First-principles data

compound	space group	method	N(EF) [per eV per atom]
Sc2ZnGa2	P4/mbm	DFT (r2SCAN)	0.43
Ge3 In6 La7 Ni5	P-6, hexagonal	DFT (r2SCAN)	0.53
Rh1 V15	Pm-3m, cubic	DFT (r2SCAN)	1.35
SrCr6Ge6	Amm2	DFT (r2SCAN)	0.31
In3 Ni1 Y4	P4/mmm, tetragonal	DFT (r2SCAN)	0.54
Bi1 Pd3 Sn4 Sr2	P-4m2, tetragonal	DFT (r2SCAN)	0.37
As1 B5 Ni12	Immm, orthorhombic	DFT (r2SCAN)	0.52
Cr1 Rh6 Zn1	P4/mmm, tetragonal	DFT (r2SCAN)	1.07